Computed values

Task: estimate the r2SCAN result for Hf_Bi in anti-ThCr2Si2-type La₂BiO₂ (20% Hf doping).
Answer: mean distance from the doped site to its 20 nearest neighbours 3.889 Å and change in volume per atom 5.528 %